Computed values

optPBE-vdW run on GeP2O6F2 (P-3, trigonal) (remark: doubtful: it includes the strain energy of another functional's geometry) finished: formation energy = -2.24 eV/atom
PET-OMat-S+D3(BJ) (machine-learned potential) run on InVO4 (F-43m, cubic) finished: lowest optical phonon at the zone centre (negative if imaginary) = -55.18 cm⁻¹
HSE run on SrRh2Zn2 (I4/mmm, tetragonal), (100) surface, 6.4 Å film finished: density of states within about 0.2 eV of the Fermi level = 0.410 states/eV per atom
r²SCAN+rVV10 run on Zr2VTe6 (C2/m) finished: log moment slope with log volume = 0.14, hydrostatic bulk modulus = 28.6 GPa
r²SCAN run on Cu2ZnSiTe2Se2 (C2, monoclinic), (001) surface, outermost layer half a plane of Zn, subsurface Te finished: tensile surface stress averaged over directions = 0.1 N/m
r²SCAN+rVV10 run on Bi4In2S9 (P-3c1, trigonal) finished: distance to the next valence band = 0.25 eV
r²SCAN+D3(BJ)-ATM run on Ba2AlNbO6 (Fm-3m, cubic), substitutional Sn on the Nb site (Sn_Nb), 1 in 4 (remark: doubtful) finished: net spin moment of the cell = 0.000 μB, largest spin moment on one atom = 0.000 μB
r²SCAN with HSE06 band edges run on ordered Ba0.5Sr0.5O (R-3m, rhombohedral), Sr interstitial (Sr_i) (remark: further charges may be stable) finished: transition level above valence band (+2/+1) = 3.97 eV, transition level below conduction band (+2/+1) = 0.03 eV, transition level above valence band (+1/0) = 3.99 eV, transition level below conduction band (+1/0) = 0.01 eV
r²SCAN run on PrAsS (Pnma, orthorhombic) finished: band centre from the Fermi level (filled shells, S 3p) = -2.85 eV
r²SCAN+rVV10 run on La2GaBi4 (P-4m2, tetragonal) finished: colour CIELAB (L*) = 77, colour CIELAB (a*) = 3, colour CIELAB (b*) = 1, colour CIELAB (C*) = 3
r²SCAN+rVV10 run on Mg2In2Se5 (P-3m1, trigonal), at 300 K finished: median speed (heat carriers along the best direction) = 1.5 km/s, median lifetime (heat carriers along the best direction) = 16 ps
r²SCAN+rVV10 shifted to the HSE06 gap run on TlSmP2Se6 (P21, monoclinic) finished: refractive index at 589 nm (along b) = 3.03, refractive index at 589 nm (at 18° from a) = 3.05, refractive index at 589 nm (at 19° from c) = 3.13
r²SCAN+SOC run on defect chalcopyrite CdGa2Te4, electrons in the conduction band finished: Seebeck coefficient at 600 K (doping 1e+18 per cm³) = -587 μV/K, Seebeck coefficient at 600 K (doping 1e+19 per cm³) = -391 μV/K, Seebeck coefficient at 600 K (doping 1e+20 per cm³) = -212 μV/K, Seebeck coefficient at 600 K (doping 1e+21 per cm³) = -89 μV/K
HSE run on Ag4Sn (C2/m), +3.6% biaxial strain in the (100) plane, other dimensions held finished: density of states within about 0.2 eV of the Fermi level = 0.233 states/eV per atom
r²SCAN run on CrNiPd3 (C2/c, monoclinic) finished: quadrupole coupling size (Ni) = 4.43 MHz, highest NQR line (Ni) = 2.29 MHz
HSE run on Zn2GeSiN4 (P21, monoclinic) finished: volume = 10.8 Å³/atom
r²SCAN+SOC run on Ba2YGaTe5 (Cmc21, orthorhombic) (remark: The undoped crystal's own electrons and holes change the coefficient by 10 μV/K or more up to 10¹⁸ per cm³ at 600 K and up to 10¹⁹ at 900 K, and the second set's often at heavier doping and lower temperature too. Those values, of which some even have their sign reversed, hang on the gap, and on giving electrons and holes the same relaxation time. r2SCAN usually makes a gap too narrow. HSE06 gives these bands a gap of 0.82 eV) finished: undoped Seebeck coefficient (300 K) = -331 μV/K, undoped Seebeck coefficient (600 K) = -215 μV/K, undoped Seebeck coefficient (900 K) = -171 μV/K
r²SCAN run on Lu3Pt (Pnma, orthorhombic) finished: net spin moment (with spin-orbit coupling) = 0.24 μB per formula unit
HSE run on NiSi(010)/Si(001) contact with Bi dopant atoms on interfacial Si sites, 1.69×10¹⁴ per cm² (remark: an idealized interface; the same calculation in r2SCAN failed its lab check) finished: electron barrier = 0.46 eV, hole barrier = 0.69 eV
r²SCAN run on Ti3CSe (Cmcm, orthorhombic) finished: electron phonon coupling lambda = 0.36, three lowest branches share of lambda = 25 %, superconducting temperature = 0.18 K, superconducting temperature anisotropic = 0.20 K, superconducting temperature by McMillan's formula = 0.21 K, superconducting temperature by Allen and Dynes formula = 0.21 K
r²SCAN run on Gd3SiON3H2 (Cmc21, orthorhombic) finished: formation energy = -1.57 eV/atom
r²SCAN run on Ti5ZnGa3 (P63/mcm, hexagonal) finished: states at the Fermi level = 0.66 per eV per atom
HSE06+SOC run on Hg0.375Zn0.625S0.25Te0.75/MgS interface, pseudomorphic on Zn0.5625Cd0.4375Se(110) finished: electron barrier from the first layer into the second = 0.731 eV, hole barrier from the first layer into the second = 2.31 eV, computed first layer's gap = 0.993 eV, computed second layer's gap = 4.03 eV
r²SCAN+SOC run on auerbakhite (Tl2MnAs2S5) finished: magnetic anisotropy constant = 0.045 MJ/m³, magnetic anisotropy energy = 0.070 meV per magnetic atom